We ran r2SCAN on Ga2 O3 (space group No. 229) and found that its net spin moment is 0.00 Bohr magnetons per atom. We ran r2SCAN on Ga2 V2 Y1 (space group No. 139) (at 15 GPa) and found that its calculated bandgap energy is 0.00 eV. We ran r²SCAN+rVV10 on Mn1 O8 Tc2 (space group No. 12) and found that its in-plane electron mass is 1.3 m_0, its m*$_{DOS}$ (electrons) is 1.7 m_0, its effective density of states in the conduction band at room temperature is 5.7e+19 cm^-3, its E(next same-spin CB) − E(lowest CB) is 0.10 eV, its effective mass (holes) is 12 m_0 and its in-plane effective mass of holes is 8.1 m_0. When F2 O4 Rb5 Tc1 (space group No. 38) is calculated with r2SCAN, the F 2p electron count per atom (filled states) is 5.8 and the VBM-referenced center of mass of the occupied F 2p partial DOS is -4.82 eV. We ran r2SCAN on Cu3 In1 S4 Ti1 (space group No. 11) and found that its E$_{hull}$ is 122 meV/atom, its E$_{coh}$ is 4.09 eV atom⁻¹ and its calculated density is 4.24 g cm⁻³. When Y3Zn2Ga9 (space group Immm) is calculated with r2SCAN, the real permittivity ε′ at 633 nm is -3.7 and the absorptive part ε$_2$ of the complex permittivity for 633 nm light is 29. We ran r2SCAN on In1 Mg2 Pt1 (space group No. 123) and found that its reflectance trough wavelength is 460 nm and its dip reflectance is 65 %. We ran r²SCAN+rVV10 with HSE06 band edges on a F-on-Se substitution in Ca2 Se3 Sr1 (space group No. 164) (site 2d at 1/3 2/3 0.82, in the growth that favours it most) and found that its defect formation energy at the valence band maximum (q = +1) is -1.60 eV and its defect formation energy at the valence band maximum (q = 0) is 1.32 eV. We ran r²SCAN+rVV10 on Pb2PtCl6 (space group P21/c) and found that its VBM-referenced center of mass of the occupied Cl 3p partial DOS is -2.92 eV. When V2NiPd8 (space group C2/m) is calculated with r2SCAN, the V 3d electron count per atom (filled states) is 3.7, the occupied V 3d band center relative to the Fermi level is -2.13 eV, the Ni 3d electron count per atom (filled states) is 8.7, the occupied Ni 3d band center relative to the Fermi level is -1.94 eV, the Pd 4d electron count per atom (filled states) is 9.3 and the occupied Pd 4d band center relative to the Fermi level is -3.12 eV. When stillwellite-type PbBPO$_5$ is calculated with r2SCAN, the n$_o$ is 1.841 and the n$_c$ is 1.878. We ran HSE06 + spin-orbit coupling on CsCl-type BaTe and found that its ratio of electrical conductivity to relaxation time at 900 K without doping is 0.0017 ×10¹⁸ per Ω m s.